DFT results

tetragonal Y$_{3}$TiGa$_{12}$ (P4/mmm, #123), neutral $\mathrm{Ga_{i}}$ center, 32-atom cell by DFT-r2SCAN => DOS within ~0.4 eV of E$_{F}$ 0.378 states/eV per atom
HfTiW4N2 (P4mm), 1 + 1 superlattice by HSEsol => DOS within ~0.4 eV of E$_{F}$ 0.445 states/eV per atom
monoclinic Sr$_{2}$AgMg (P2$_{1}$/m, #11) by v2-sregTM => DOS within ~0.4 eV of E$_{F}$ 0.818 states/eV per atom
Au7Ag5 (C2/m) by DFT-PBEsol (remark: doubtful) => DOS within ~0.4 eV of E$_{F}$ 0.261 states/eV per atom
HgSnBi2 (P42/mmc) by HISS => DOS within ~0.4 eV of E$_{F}$ 0.466 states/eV per atom
hexagonal Mg$_{3}$In (P6$_{3}$/mmc, #194), neutral $\mathrm{V_{Mg}}$ center, 24-atom cell by DFT-HSE06 => DOS within ~0.4 eV of E$_{F}$ 0.352 states/eV per atom
HfWRuC (P-6m2), neutral W interstitial, 32-atom cell by vdW-DF-cx => DOS within ~0.4 eV of E$_{F}$ 0.546 states/eV per atom
tetragonal TiNb$_{2}$Si$_{2}$ (P4/mbm, #127), $\mathrm{Al_{Si}}$ center, 1 in 12 by HSEsol => DOS within ~0.4 eV of E$_{F}$ 0.214 states/eV per atom
HfGe (Pnma) by DFT-PBEsol => DOS within ~0.4 eV of E$_{F}$ 0.278 states/eV per atom
cubic CsTe$_{2}$O$_{6}$ (Fd-3m, #227), neutral $\mathrm{Te_{i}}$ center, 36-atom cell by DFT-r2SCAN => DOS within ~0.4 eV of E$_{F}$ 0.001 states/eV per atom
tetragonal Ta$_{3}$CrC$_{4}$ (P4/mmm, #123), $\mathrm{Fe_{Cr}}$ center, 1 in 4 by DFT-PBEsol => DOS within ~0.4 eV of E$_{F}$ 0.435 states/eV per atom, spin polarization near the Fermi level 6.91 %, net spin magnetisation per cell 7.405 Bohr magnetons, largest on-site spin moment 2.124 Bohr magnetons
L10 PtMn by HISS (remark: doubtful: the run may have ended in a false, metastable or unconverged electronic or spin state) => DOS within ~0.4 eV of E$_{F}$ 0.224 states/eV per atom, largest on-site spin moment 4.504 Bohr magnetons [experiment: ordered moment = 4.3 μB (tetragonal, for Mn, 290 K)]
monoclinic La$_{3}$Cu$_{3}$Al (P2$_{1}$/m, #11), neutral $\mathrm{V_{Cu}}$ center (9-fold site), 28-atom cell by DFT-r2SCAN => DOS within ~0.4 eV of E$_{F}$ 0.865 states/eV per atom
monoclinic Hf$_{2}$ZrNi$_{2}$Si$_{3}$ (C2/m, #12), $\mathrm{Ag_{Ni}}$ center (site 1 of 2), 1 in 12 by r²SCAN+rVV10 => DOS within ~0.4 eV of E$_{F}$ 0.469 states/eV per atom
monoclinic La$_{3}$Au$_{3}$Al$_{4}$Ga$_{2}$ (Cm, #8) by v2-sregTM => DOS within ~0.4 eV of E$_{F}$ 0.514 states/eV per atom
Ti3MoAl2 (Cmmm), -1.5% biaxial strain in the (100) plane by DFT-r2SCAN => DOS within ~0.4 eV of E$_{F}$ 0.570 states/eV per atom, energy relative to the unstrained structure 7.571 meV atom⁻¹, mean in-plane stress σ$_{∥}$ (positive = tensile) -4.746 GPa
Mg5RhAg (P4/mmm) by HISS => DOS within ~0.4 eV of E$_{F}$ 0.328 states/eV per atom
monoclinic Pt$_{5}$Te (C2/m, #12) by optB88-vdW => DOS within ~0.4 eV of E$_{F}$ 0.870 states/eV per atom
tetragonal La$_{2}$YNi$_{2}$B$_{2}$N$_{3}$ (I4/mmm, #139) by DFT (LDA) => DOS within ~0.4 eV of E$_{F}$ 0.391 states/eV per atom
triclinic Mg$_{9}$LaRh$_{3}$ (P-1, #2) by HSEsol => DOS within ~0.4 eV of E$_{F}$ 0.491 states/eV per atom
trigonal TaTi (P-3m1, #164), 2 + 2 superlattice by vdW-DF-C09 => DOS within ~0.4 eV of E$_{F}$ 1.338 states/eV per atom
tetragonal FeCo$_{2}$Al$_{3}$ (I4/mmm, #139) by revTPSS (remark: doubtful: the average over energy may be far from the value at the Fermi level itself, and can even change the other way) => DOS within ~0.4 eV of E$_{F}$ 0.628 states/eV per atom
MgIr2In (Fm-3m), Cd substituting for Mg, 1 in 8 by DFT-PBEsol => DOS within ~0.4 eV of E$_{F}$ 0.368 states/eV per atom
triclinic Pd$_{4}$Au$_{2}$Ag (P1, #1) by DFT-HSE06 => DOS within ~0.4 eV of E$_{F}$ 0.644 states/eV per atom